Calculated properties

antifluorite Mg2Ge (Fm-3m)
functional: DFT (r2SCAN)
formation energy: -0.35 eV/atom
experiment: formation enthalpy -0.3979 eV/atom (298 K)

Zr4Zn2O (C2/m)
functional: DFT (r2SCAN)
formation energy: -1.02 eV/atom

tetragonal Zr11Sb18 (I-42d)
functional: DFT (r2SCAN)
formation energy: -0.66 eV/atom

tetragonal Ba4AgPd2O6Br2 (I4/mmm)
functional: r2SCAN+rVV10
formation energy: -1.93 eV/atom

RhGa6 (C2/c)
functional: DFT (r2SCAN)
formation energy: -0.19 eV/atom

monoclinic VW4Mo (C2/m)
functional: DFT (r2SCAN)
formation energy: -0.07 eV/atom

tetragonal SrZrRh2 (P4/mmm)
functional: DFT (r2SCAN)
formation energy: -0.59 eV/atom

Ca4Cr7Al51 (P-3m1)
functional: DFT (r2SCAN)
formation energy: -0.14 eV/atom

tetragonal TiSnO4 (I4_1md)
functional: MS-B86bl
formation energy: -2.22 eV/atom

tetragonal Mn2MoGe (I4/mmm)
functional: DFT (r2SCAN)
formation energy: -0.04 eV/atom

hexagonal PrPt3Cu2 (P6/mmm)
functional: DFT (r2SCAN)
formation energy: -0.70 eV/atom

tetragonal Ba4Zn (I4/mmm)
functional: DFT (r2SCAN)
formation energy: -0.08 eV/atom